DFT results

BS [P2/m, #10] / DFT-r2SCAN / unit cell volume (Z = 16): 436.5 Å³
BiRuTe [P21/c] / DFT-r2SCAN / unit cell volume (Z = 4): 283.4 Å³
Ta3Nb3Pt2 [R32, #155] / SevenNet-0 (machine-learned potential) / unit cell volume (hexagonal axes): 423.3 Å³ / number of formula units Z: 3
K2NaAsBr2Cl4 [I4/mmm, #139] / r²SCAN+rVV10 / unit cell volume: 568.8 Å³ / number of atoms in the cell: 20 / volume per atom: 28.44 Å³
KAlSe2O8 [C2/m, #12] / SevenNet-0 (machine-learned potential) / unit cell volume: 364.4 Å³ / number of formula units Z: 2
PbSe2 [Pnnm, #58] / SevenNet-0 (machine-learned potential) / unit cell volume (6 atoms): 196.2 Å³ / volume per atom: 32.70 Å³
Sn2Ge6Se6TeS [Imm2, #44] / PET-OMat-S (machine-learned potential) / unit cell volume: 797.2 Å³ / number of formula units Z: 2
Ba2AgInO4 [P4/mmm, #123] / DFT-r2SCAN / unit cell volume (Z = 1): 148.8 Å³
ZrTiNi2Ge4 [P4mm, #99] / DFT-HSE06 / unit cell volume: 121.7 Å³ / number of atoms in the cell: 8
Sr2CaTeO6 [C2/m] / DFT-r2SCAN / unit cell volume (20 atoms): 279.0 Å³
Zr2Ir12Si7 [P-3, #147] / DFT-r2SCAN / unit cell volume (21 atoms): 307.9 Å³
RuPtNiAl [F-43m] / DFT-r2SCAN / unit cell volume (Z = 4): 215.4 Å³
CsIr [Cmcm, #63] / DFT-PBE / unit cell volume (8 atoms): 296.4 Å³
C12H11NO2 [P-1, #2] / r²SCAN+rVV10 / unit cell volume: 485.2 Å³ / number of atoms in the cell: 52
Mn3Pt5 [P4/mmm, #123] / DFT-PBEsol (remark: not the ground state) / unit cell volume (Z = 1): 114.9 Å³
cattierite (CoS2) / SevenNet-0 (machine-learned potential) / unit cell volume (Z = 4): 166.9 Å³
Cs2CrS3 [C2/m, #12] / DFT-r2SCAN / unit cell volume (24 atoms): 814.3 Å³
SnF4 [I4/mmm, #139] / PET-MAD-S 1.6+D3(BJ) (machine-learned potential) / unit cell volume: 129.9 Å³ / number of atoms in the cell: 10
PbNbVO6 [P3, #143] / DFT-r2SCAN / unit cell volume: 123.7 Å³ / number of atoms in the cell: 9
Zn3CdAs4P4 [P1, #1] / r²SCAN+rVV10 / unit cell volume (12 atoms): 246.5 Å³
NbN [P6_3mc, #186] / revTPSS / unit cell volume (Z = 2): 53.15 Å³ / volume per atom: 13.29 Å³
Cu2Be3S4 [C2, #5] / DFT-r2SCAN / unit cell volume: 264.4 Å³ / number of formula units Z: 2
Pt5ZnP [P4/mmm] / DFT-r2SCAN / unit cell volume (Z = 1): 104.9 Å³
Be4CdS5 [I-4m2, #119] / DFT-PBEsol / unit cell volume: 319.2 Å³ / number of atoms in the cell: 20
Mg2ZnCdS4 [Cm] / PET-OMat-S (machine-learned potential) / unit cell volume: 369.3 Å³ / number of atoms in the cell: 16
Cs2PdBr4 [P4/mmm, #123] / PET-OMat-S (machine-learned potential) / unit cell volume: 314.8 Å³ / number of formula units Z: 1
Co3Al2Si3O12 [Ia-3d, #230] / optB88-vdW / unit cell volume: 1525 Å³ / number of atoms in the cell: 160
Sc6O [P-31m, #162] / DFT-r2SCAN / unit cell volume (Z = 1): 147.0 Å³
rock-salt HfN [Fm-3m] / DFT-PBE / unit cell volume: 93.71 Å³ / number of atoms in the cell: 8
MgZn7(O2)8 [R-3] / r²SCANh / unit cell volume (hexagonal axes, 72 atoms): 686.2 Å³
CoNiAl2 [Pmm2, #25] / PET-OMat-S (machine-learned potential) / unit cell volume (4 atoms): 49.59 Å³
VOF [P4_12_12, #92] / r²SCAN+U / unit cell volume: 131.9 Å³ / number of formula units Z: 4